Within r2SCAN with spin-orbit coupling, self-consistent, dicobalt boride (I4/mcm, no. 140) is found to have a MCA constant K from self-consistent r2SCAN calculations of -2.09 MJ/m³ and a MCA energy per magnetic atom calculated self-consistently with r²SCAN of -0.168 meV.